Simulation summary

tetragonal ZrSiSe (001)/cubic PbS (100)
functional: r2SCAN+rVV10
remark: this method failed a lab check: work of separation
interfacial work of separation: 0.39 J/m²